Computed values

When ordered PbHf0.5Ti0.5O3 (Fm-3m, No. 225) is calculated with GGA-PBEsol, the volume of the unit cell is 516.3 Å³, the number of atoms in the cell is 40 and the volume per atom is 12.91 Å³.
When PdRuSi2 (Pmc21, No. 26) is calculated with HSE, the unit-cell volume is 110.4 Å³ and the number of atoms in the cell is 8.